Calculated properties

| Crystal | Space group | System | Functional | Remark | Result | measured |
|---|---|---|---|---|---|---|
| ZnGaAl3 | #11 | - | DFT-r2SCAN | - | imaginary part of the dielectric constant due to interband transitions at 0.5 eV 234; imaginary part of the dielectric constant due to interband transitions at 0.75 eV 153; imaginary part of the dielectric constant due to interband transitions at 1 eV 94; imaginary part of the dielectric constant due to interband transitions at 1.25 eV 51; imaginary part of the dielectric constant due to interband transitions at 1.5 eV 34; imaginary part of the dielectric constant due to interband transitions at 2 eV 16 | - |
| MgAlAsO | #29 | - | DFT-r2SCAN | - | static ε_r 11.3 | - |
| PtTe | #131 | (101) slab, film 10.2 angstroms in thickness | DFT-PBEsol | - | electron work function 4.98 eV | - |
| TlPa2S5 | I4/mcm | - | r²SCAN+rVV10 | - | Pa-projected spin moment magnitude from a calculation with spin-orbit coupling 0.38 μ_B; total spin magnetization with SOC 0.98 μB per formula unit | - |
| CeRhSi3 | I4mm | - | DFT-r2SCAN | - | average QTAIM atomic volume of Ce 19.5 Å³; average QTAIM atomic volume of Rh 20.8 Å³; average QTAIM atomic volume of Si 15.7 Å³ | - |
| C26H38N6S2 | #2 | - | r²SCAN+rVV10 | - | elastic stiffness constant C44 6.9 GPa; elastic stiffness constant C55 9.0 GPa; elastic stiffness constant C66 8.1 GPa; elastic stiffness constant C14 0.2 GPa; elastic stiffness constant C15 -1.9 GPa; elastic stiffness constant C16 4.4 GPa | - |
| BaRh2Zn3 | Cmcm | - | DFT-r2SCAN | - | average QTAIM atomic volume of Ba 26.5 Å³; average QTAIM atomic volume of Rh 20.9 Å³; average QTAIM atomic volume of Zn 15.9 Å³ | - |
| BaSi6ON8 | #44 | fluorine-on-oxygen substitution (F_{O}) | r²SCAN with HSE06 band edges | further charges may be stable | zero-phonon transition energy for hole capture by the q = -1 defect 3.17 eV; Franck–Condon relaxation energy on hole trapping by the -1 charge state 2.31 eV; average phonon energy for hole capture in charge state -1 31 meV; Huang–Rhys factor (lower bound) for hole capture in the -1 charge state 75.1; classical activation energy for non-radiative capture of a hole by the defect with charge -1 0.08 eV | - |
| Rb2Se3 | #36 | (110) slab, Rb termination above Se and Se | r²SCAN+rVV10 | - | γ_surf 0.27 J m⁻² | - |
| GaAs0.4375Sb0.5625/Al0.375Ga0.625As0.625Sb0.375 interface grown on InP(001) | - | - | HSE06+SOC | - | CBM of the second layer relative to the first layer 0.241 eV; VBM of the first layer relative to the second layer 0.288 eV; calculated E_g(first layer) 0.693 eV; calculated E_g(second layer) 1.22 eV | - |
| FePt9Ga2 | #123 | - | DFT-r2SCAN | - | calculated band-gap energy 0.00 eV | - |
| Na2Fe2Cl7 | #4 | - | r²SCAN+U+rVV10 | - | ΔH_f -1.41 eV atom⁻¹ | - |
| L10 NbIr | - | - | PBEsol+SOC | - | λ_e-ph 0.88; Σλ_ν/λ for the three lowest phonon branches (ν = 1–3) 70 %; superconducting critical temperature T_c 5.9 K; superconducting Tc from anisotropic theory 6.4 K; McMillan T_c 6.3 K; critical temperature T_c estimated with the Allen–Dynes equation 6.6 K | NbIr (phase not stated): superconducting temperature 7.9 K |
| InGaP2S8 | #16 | - | DFT-r2SCAN | signs depend on the cell's orientation | nonlinear optical coefficient d14 2.84 pm/V | - |
| chromium(III) oxychloride (CrOCl) | #59 | - | r²SCANh | - | m_spin(Cr) 2.46 μ_B | - |
| Mg4As2O | #139 | - | r²SCAN shifted to the HSE06 gap | - | calculated offset of the absorption onset above the band gap 0.94 eV; absorption threshold for vertical transitions at α = 10 μm⁻¹ 3.08 eV; direct-transition absorption coefficient α(589 nm) 0.00 per μm; ideal solar cell efficiency for a 0.5 μm thick absorber with direct absorption only 6.6 % | - |
| La6TeO12 | R-3 | at 600 K | DFT-r2SCAN | - | median free path ℓ of the phonons that carry heat 18 nm; median phonon group velocity (heat-carrying modes) 2.7 km/s; median τ of heat-carrying phonons 7.0 ps | - |
| La6In5Ga | #65 | - | DFT-r2SCAN | - | principal component of the electric field gradient at the gallium site 0.54 ×10²¹ V/m²; asymmetry parameter of the electric field gradient at Ga 0.06; Ga quadrupolar coupling constant C_Q (absolute value) 2.24 MHz; position of the highest-frequency peak in the gallium NQR spectrum 1.12 MHz | - |
| YSc3P4 | #65 | - | DFT-r2SCAN | - | mean imaginary part of the interband dielectric function from 800 to 2500 nm 7.5 | - |
| Al3B2As5 | #44 | (100) biaxial strain, ε = +1.5% | DFT-PBEsol | - | mean atomic volume 19.2 Å³/atom | - |
| rocksalt lead(II) selenide | - | - | DFT-r2SCAN | - | temperature derivative of the conduction band minimum energy at 300 K without thermal expansion -0.04 meV/K; zero-point shift ΔE_CBM excluding lattice expansion -12 meV; phonon-induced CBM shift at T = 300 K in a fixed cell -21 meV | - |
| SrAg2ZnAl | #44 | - | DFT-r2SCAN | - | nearest-neighbour Ag–Zn distance 2.58 Å; nearest-neighbour Zn–Al distance 2.65 Å; nearest-neighbour Sr–Ag distance 3.37 Å | - |
| NiAu2Zn5 | #139 | - | DFT-r2SCAN | - | G-modulus 27.2 GPa; E 76.3 GPa; Poisson's ratio 0.40; theoretical density 11.4 g/cc; bulk modulus −V(∂P/∂V) 128 GPa; Ranganathan–Ostoja-Starzewski anisotropy index 15 | - |
| Ba2CuWO6 | #139 | - | DFT-PBEsol | - | density of electronic states g(E) within roughly 0.2 eV on either side of the Fermi level 0.139 states/eV per atom; spin polarization near E_F -16.71 %; largest local magnetic moment (spin contribution) 0.549 μ_B | - |